Calculated properties

Compound	Space group	System	Theory	Remark	Result	experiment
NiSi2	Fm-3m	under biaxial strain of +1.2% in the (111) plane	PBEsol+DMFT	-	electronic heat capacity coefficient γ 2.163 mJ/(mol K²)	-
Ca2Pd15Ag2	R-3m	-	DFT-r2SCAN	-	energy above hull 23 meV/atom; cohesive energy 3.99 eV/atom; states at Fermi level 1.00 per eV per atom; unenhanced Sommerfeld coefficient 44.8 mJ/(mol K²); density 9.69 g/cm³	-
TmCoGe2	Cmcm	-	DFT-r2SCAN	-	energy above hull 34 meV/atom; states at Fermi level 0.41 per eV per atom; unenhanced Sommerfeld coefficient 3.84 mJ/(mol K²); density 9.09 g/cm³	-
PdAu3	P63/mmc	-	PBEsol+DMFT	-	electronic heat capacity coefficient γ 2.628 mJ/(mol K²)	-
WAl	Fd-3m	-	DFT-PBEsol	-	lowest optical phonon at the zone centre (negative if imaginary) 152.0 cm⁻¹; mean linear thermal expansion coefficient at 300 K 7.527 10⁻⁶/K; mean Grüneisen parameter at 300 K 1.912; heat capacity at constant pressure at 300 K 45.92 J/(mol K); entropy at 298.15 K 56.32 J/(mol K)	-
CoPt2Ni3 (10-10) surface	P-3m1	4.6 Å thick	PBEsol+DMFT	-	electronic heat capacity coefficient γ 166.14 mJ/(mol K²)	-
NiNb2Se6	C2/m	-	PBEsol+DMFT	-	electronic heat capacity coefficient γ 5.625 mJ/(mol K²)	-
MgZn4Te5	I-4	-	r2SCAN, quasi-harmonic to first order, at constant pressure, with the electrons' part, if any	-	heat capacity at constant pressure at 300 K by r2SCAN 241 J/(mol K)	-
RbSbBrF3	P-1	-	DFT-r2SCAN	-	isochoric heat capacity (50 K) 62.4 J/(mol K); isochoric heat capacity (100 K) 96.6 J/(mol K); isochoric heat capacity (200 K) 124.2 J/(mol K); isochoric heat capacity (298 K) 135.6 J/(mol K); isochoric heat capacity (600 K) 145.8 J/(mol K); isochoric heat capacity (1000 K) 148.2 J/(mol K)	-
Zr6Rh5Zn	Immm	-	DFT-r2SCAN	-	energy above hull 76 meV/atom; cohesive energy 5.94 eV/atom; states at Fermi level 0.66 per eV per atom; unenhanced Sommerfeld coefficient 18.6 mJ/(mol K²); density 8.70 g/cm³	-
amorphous Si0.93Zr0.07OxNy (N/(N+O) = 0.87)	-	-	r2SCAN+rVV10	a learned potential made the glass	vibrational entropy at 300 K 1.29 k_B per atom; zero-point energy 108 meV/atom	-
Ca2Pd4ZnSi3	P-4m2	-	DFT-r2SCAN	-	energy above hull 24 meV/atom; cohesive energy 4.36 eV/atom; states at Fermi level 0.46 per eV per atom; unenhanced Sommerfeld coefficient 10.9 mJ/(mol K²); density 6.14 g/cm³	-
CuNb2Sb3	P-4m2	-0.75% uniaxial strain parallel to [001]	PBEsol+DMFT	-	electronic heat capacity coefficient γ 9.468 mJ/(mol K²)	-
Ti2NbSi2	P4/mbm	-	PBEsol+DMFT	-	electronic heat capacity coefficient γ 6.270 mJ/(mol K²)	-
L21 TaCo2Al	-	under biaxial strain of -2.25% in the (001) plane, other dimensions fixed	PBEsol+DMFT	-	electronic heat capacity coefficient γ 19.184 mJ/(mol K²)	-
LaNiSn2	Cmcm	under biaxial strain of +1.6% in the (001) plane	PBEsol+DMFT	-	electronic heat capacity coefficient γ 5.120 mJ/(mol K²)	-
NaSr3BiO6	R-3c	-	DFT-r2SCAN	-	vibrational entropy (50 K) 21 J/(mol K); vibrational entropy (100 K) 78 J/(mol K); vibrational entropy (200 K) 191 J/(mol K); vibrational entropy (298 K) 278 J/(mol K); vibrational entropy (600 K) 454 J/(mol K); vibrational entropy (1000 K) 591 J/(mol K)	-
Mn3Zn2Ga2	C2/m	-	DFT-r2SCAN	-	energy above hull 72 meV/atom; cohesive energy 2.72 eV/atom; states at Fermi level 0.37 per eV per atom; unenhanced Sommerfeld coefficient 6.09 mJ/(mol K²); density 7.20 g/cm³	-
Hf2As2TeS	Imm2	-	DFT-r2SCAN	-	energy above hull 99 meV/atom; cohesive energy 4.98 eV/atom; states at Fermi level 0.08 per eV per atom; unenhanced Sommerfeld coefficient 1.14 mJ/(mol K²); density 8.85 g/cm³; formation energy with spin-orbit coupling -1.029 eV/atom	-
Sc5TiRh6	Cmmm	-	DFT-r2SCAN	-	energy above hull 13 meV/atom; cohesive energy 5.81 eV/atom; states at Fermi level 0.51 per eV per atom; unenhanced Sommerfeld coefficient 14.5 mJ/(mol K²); density 7.57 g/cm³	-
AgTa2O6	P4/mmm	-	DFT-r2SCAN	-	energy above hull 124 meV/atom; cohesive energy 6.31 eV/atom; states at Fermi level 0.51 per eV per atom; unenhanced Sommerfeld coefficient 10.80 mJ/(mol K²); density 7.72 g/cm³; formation energy with spin-orbit coupling -2.328 eV/atom	-
Yb2Pd(BO3)2	P-1	-	DFT-r2SCAN	-	energy above hull 226 meV/atom; cohesive energy 6.06 eV/atom; states at Fermi level 0.98 per eV per atom; unenhanced Sommerfeld coefficient 25.3 mJ/(mol K²); density 7.39 g/cm³; formation energy with spin-orbit coupling -2.648 eV/atom	-
NbRhCo4	F-43m	-	PBEsol+DMFT	-	electronic heat capacity coefficient γ 66.30 mJ/(mol K²)	-
SrCoP2O7	P2_1/c	-	r2SCAN+U	-	vibrational entropy (50 K) 13 J/(mol K); vibrational entropy (100 K) 51 J/(mol K); vibrational entropy (200 K) 129 J/(mol K); vibrational entropy (298 K) 194 J/(mol K); vibrational entropy (600 K) 342 J/(mol K); vibrational entropy (1000 K) 470 J/(mol K)	-
La2Ru	Pnma	-	DFT-r2SCAN	-	energy above hull 37 meV/atom; cohesive energy 5.00 eV/atom; states at Fermi level 0.44 per eV per atom; unenhanced Sommerfeld coefficient 3.09 mJ/(mol K²); density 6.55 g/cm³	-
Sc12Ni6P	Im-3	-	DFT-r2SCAN	-	energy above hull 70 meV/atom; cohesive energy 4.62 eV/atom; states at Fermi level 0.87 per eV per atom; unenhanced Sommerfeld coefficient 39.1 mJ/(mol K²); density 4.33 g/cm³	-
MgSe	P-43m	-	r2SCAN, harmonic	-	ratio of the lowest phonon gap's upper edge to its lower (1 if there is no gap) by r2SCAN 1.18; zero-point energy by r2SCAN 35.6 meV per atom; vibrational entropy at 298 K by r2SCAN 65.0 J/(mol K)	MgSe (phase not stated): standard entropy 62.8 J/(mol K) (298 K)
Pd7Al	Fm-3m	-	DFT-r2SCAN	-	energy above hull 34 meV/atom; cohesive energy 4.35 eV/atom; states at Fermi level 1.30 per eV per atom; unenhanced Sommerfeld coefficient 24.64 mJ/(mol K²); density 10.91 g/cm³	-
SnSb4Se7	P-3m1	-	r2SCAN+rVV10	-	isochoric heat capacity (50 K) 157 J/(mol K); isochoric heat capacity (100 K) 246 J/(mol K); isochoric heat capacity (200 K) 284 J/(mol K); isochoric heat capacity (298 K) 293 J/(mol K); isochoric heat capacity (600 K) 298 J/(mol K); isochoric heat capacity (1000 K) 299 J/(mol K)	-
LaCuGa	P63/mmc	-	DFT-r2SCAN	-	energy above hull 34 meV/atom; cohesive energy 4.03 eV/atom; states at Fermi level 0.75 per eV per atom; unenhanced Sommerfeld coefficient 5.31 mJ/(mol K²); density 6.72 g/cm³	-
Ti4Cr2Ge5	Ibam	-	r2SCAN+DMFT at 600 K with a fixed double counting	-	magnetic ions' share of the states at the poorer edge of the gap by DMFT, taken as 0 if there is no gap or a wide band sets it 0.00 %; electronic heat capacity coefficient by DMFT 25.1 mJ/(mol K²)	-
CuSO4	C2/c	-	DFT-r2SCAN	-	vibrational entropy (50 K) 10.2 J/(mol K); vibrational entropy (100 K) 30.6 J/(mol K); vibrational entropy (200 K) 70.8 J/(mol K); vibrational entropy (298 K) 105.0 J/(mol K); vibrational entropy (600 K) 184.8 J/(mol K); vibrational entropy (1000 K) 253.8 J/(mol K)	CuSO4 (orthorhombic, Pnma): standard entropy 109 J/(mol K)